Computed values

According to r²SCAN+rVV10, the SnS monolayer/Fe (110) interface (remark: the sheet didn't stay whole) has an unrelaxed separation energy per unit area of 3.241 J/m^2, an equilibrium interlayer distance d_eq of 2.409 Å, a contact work function of 5.039 eV and a shift of the vacuum level caused by the 2D overlayer of -0.199 eV. According to r²SCAN+rVV10, the InSe monolayer/IrO2 (110) interface has an unrelaxed separation energy per unit area of 0.596 J/m^2, an equilibrium interlayer distance d_eq of 2.02 Å, a contact work function of 5.97 eV and a shift of the vacuum level caused by the 2D overlayer of -1.00 eV.